Within PBE+D3(BJ), Sb8Te3Se9 (space group Pm) is found to have a unit cell volume (20 atoms) of 553.0 Å³.
orthorhombic ZrTiSi (space group Pnma) was studied in SOGGA, where its unit cell volume (Z = 4) equals 205.3 Å³.